| crystal | symmetry | functional | remark | formation energy [eV per atom] |
|---|---|---|---|---|
| Al2 Ba1 Cd3 Si2 Sr1 Zn1 | P1, triclinic | PET-OMAD-S (machine-learned potential) | - | -0.28 |
| Ca4 Cu1 P3 | P63/mmc, hexagonal | r2SCAN | - | -1.10 |
| Ta2NiGe | P21/m | r2SCAN | - | -0.35 |
| Fe1 Ni1 Pd1 | Imm2, orthorhombic | rMS-RPBEl | doubtful: it includes the strain energy of another functional's geometry | -0.09 |
| Cu2 La1 Lu1 O2 Se2 | P4mm, tetragonal | SevenNet-0 (machine-learned potential) | - | -2.00 |
| C24H18BrCo2KO8 | P-1, triclinic | r2SCAN+rVV10 | - | -0.35 |
| C2 Pa1 Y1 | R-3m, rhombohedral | HSE06 | - | -0.58 |
| As2 Li2 Th1 | P-3m1, trigonal | r2SCAN | - | -1.22 |
| Sc6Ru5Rh | Immm | r2SCAN | - | -0.66 |
| Hf3Zr3CoAl2 | P-62m | r2SCAN | - | -0.35 |
| EuNiGe2 | Cmcm | r2SCAN | - | -0.66 |
| I3 La4 Pt2 | P-3m1, trigonal | r2SCAN+rVV10 | - | -1.43 |
| Al7 Ga5 | C2/m, monoclinic | r2SCAN | - | 0.09 |
| Bi3 La8 Sb1 Te4 | R-3m, rhombohedral | r2SCAN+rVV10 | - | -1.63 |
| Ba1 Cd1 F1 Sb1 | P4/nmm, tetragonal | SevenNet-0 (machine-learned potential) | - | -1.80 |
| As4 Ga2 In3 N1 | Cm, monoclinic | PET-OMAD-S (machine-learned potential) | - | -0.16 |
| Cl10 Cs3 O1 Ta2 | I4/mmm, tetragonal | r2SCAN+rVV10 | - | -2.12 |
| F6 Fr2 Pb1 | P-3m1, trigonal | r2SCAN | - | -2.62 |
| 1T-LiTiS2 | P-3m1, trigonal | r2SCAN | - | -1.63 |
| Au1 Ga2 Sc4 Zn1 | R-3m, rhombohedral | r2SCAN | - | -0.65 |
| GdY3S6 | P21/m | r2SCAN | - | -2.39 |
| Bi1 Cs2 Cu3 F12 | R-3m, rhombohedral | r2SCAN | - | -2.28 |
| TaNbPd4 | Pmmm | r2SCAN | - | -0.45 |
| Hf2 N4 Ta1 Zr1 | P2/m, monoclinic | HSE06 | doubtful: it includes the strain energy of another functional's geometry | -1.58 |
| In1 O1 Sc3 | Pmmm, orthorhombic | rev-vdW-DF2 | - | -1.53 |
| Mo5 Ta1 V2 | I4/mmm, tetragonal | PET-OMAD-S (machine-learned potential) | - | -0.11 |
| Cd1 La1 Mg1 Sc1 | F-43m, cubic | LDA | - | -0.16 |
| Ba4 O12 Ti3 Zr1 | I4mm, tetragonal | r2SCAN | - | -3.45 |
| Ag6 Ca1 O8 | Fm-3m, cubic | r2SCAN | - | -0.57 |
| Au2 Ba5 Zn5 | C2/m, monoclinic | r2SCAN | - | -0.35 |
| Al5 Cu3 Ru2 | C2/m, monoclinic | optPBE-vdW | doubtful: it includes the strain energy of another functional's geometry | -0.38 |
| Ca4 Sr3 Zn1 | P4/mmm, tetragonal | r2SCAN | - | -0.03 |